Computed values

| compound | symmetry | theory | result |
|---|---|---|---|
| AgVTeO₆ | P3̄1c, no. 163 | HSE06 with spin–orbit coupling | intrinsic electrical conductivity divided by the relaxation time at 600 K 0.00029 ×10¹⁸ per Ω m s; intrinsic electrical conductivity divided by the relaxation time at 900 K 0.016 ×10¹⁸ per Ω m s |
| Ag₃SnP₇ | P2₁/m, no. 11 | HSE06 with spin–orbit coupling | undoped electrical conductivity over relaxation time along the best-conducting direction at 600 K 0.00027 ×10¹⁸ per Ω m s; undoped electrical conductivity over relaxation time along the best-conducting direction at 900 K 0.017 ×10¹⁸ per Ω m s; σ2/τ (undoped, 600 K) 0.00021 ×10¹⁸ per Ω m s; σ2/τ (undoped, 900 K) 0.013 ×10¹⁸ per Ω m s; undoped conductivity-to-relaxation-time ratio in the third most conductive principal direction at 600 K 0.00011 ×10¹⁸ per Ω m s; undoped conductivity-to-relaxation-time ratio in the third most conductive principal direction at 900 K 0.0078 ×10¹⁸ per Ω m s |